First-principles data

r²SCAN gives Ru7Pt in P-6m2 a unit cell volume of 109.8 Å³ and a number of atoms in the cell of 8. r²SCAN predicts that Pt₃PdMg₄ in P4/mmm, #123 has a unit cell volume (Z = 1) of 124.0 Å³. MACE-MPA-0 (machine-learned potential) gives In₂AlGa₆Ag₃La₃ in F222, #22 a unit cell volume (60 atoms) of 1312 Å³. RPBE predicts that TaNbP2 in Imm2 has a unit cell volume (8 atoms) of 128.9 Å³. r²SCAN gives In₃Au₂RhMg₃ in P6̄2m, #189 a unit cell volume of 173.9 Å³ and a number of atoms in the cell of 9. AM05 gives Nb₂Ti₂C₃N in Cmmm, #65 a unit cell volume (Z = 2) of 167.0 Å³. PBEsol gives Mo₄Be₃ZnN₈ in Cm, #8 a unit cell volume (32 atoms) of 291.8 Å³. PBE+U predicts that VCd₂PO₇ in P2₁, #4 has a unit cell volume of 304.7 Å³ and a number of formula units Z of 2.